Simulation summary

Formula  Symmetry  System  Theory  Result
Te2O2SeS  Pm  +2% (001) biaxial strain  HSE06+BSE  median photon energy of the optical transitions 4.081 eV
CaNbVO6  Cm  -  GGA-PBEsol  median photon energy of the optical transitions 6.110 eV
AgGaSeSO8  Cm  -  r²SCAN  median photon energy of the optical transitions 10.54 eV
In4Hf2SnO12  P1  -  r²SCAN  median photon energy of the optical transitions 9.008 eV; alloy formation enthalpy from the P1 parent compounds In4Sn3O12 and In4Hf3O12 8.200 meV per atom
CSe  Pnma  pressure: 0.5 GPa  DFT-LDA  median photon energy of the optical transitions 4.531 eV